{"formula": "Zr4InN", "sg": "P2/m, no. 10", "xc": "r²SCAN", "states at the Fermi level per eV per atom of its element (Zr 4d)": 0.70, "states at the Fermi level per eV per atom of its element (In 5s)": 0.018, "states at the Fermi level per eV per atom of its element (In 5p)": 0.20, "states at the Fermi level per eV per atom of its element (N 2p)": 0.067}
{"formula": "YScS", "sg": "Pmmn, no. 59", "xc": "r²SCAN", "states at the Fermi level per eV per atom of its element (Y 4d)": 0.87, "states at the Fermi level per eV per atom of its element (Sc 3d)": 0.76, "states at the Fermi level per eV per atom of its element (S 3p)": 0.049}
{"formula": "Nb3V8W", "sg": "P3m1, no. 156", "xc": "r²SCAN", "states at the Fermi level per eV per atom of its element (Nb 4d)": 0.25, "states at the Fermi level per eV per atom of its element (V 3d)": 0.64, "states at the Fermi level per eV per atom of its element (W 5d)": 0.24}
{"formula": "Mg5GaSn6", "sg": "Cmmm", "xc": "r²SCAN", "states at the Fermi level per eV per atom of its element (Ga 4s)": 0.13, "states at the Fermi level per eV per atom of its element (Ga 4p)": 0.25, "states at the Fermi level per eV per atom of its element (Sn 5s)": 0.081, "states at the Fermi level per eV per atom of its element (Sn 5p)": 0.44}